First-principles data

Q: What does r2SCAN give for LaAu2 in P6/mmm?
A: The visible light transmittance of a 10 nm film is 45 %, the bandwidth of hyperbolic dispersion is 0.00 eV and the average interband ε₂ between 800 and 2500 nm is 34.

Q: What does r2SCAN give for Sc2AgAu2 in P4/mbm?
A: The visible light transmittance of a 10 nm film is 35 %, the bandwidth of hyperbolic dispersion is 0.00 eV and the average interband ε₂ between 800 and 2500 nm is 33.